Q: What does r²SCAN+U give for a configurationally random alloy of LuNi₀.₇₅Fe₀.₂₅O₃ in Pnma, no. 62?
A: The average first-neighbour Ni–O interatomic distance is 1.98 Å and the average first-neighbour Fe–O interatomic distance is 1.97 Å.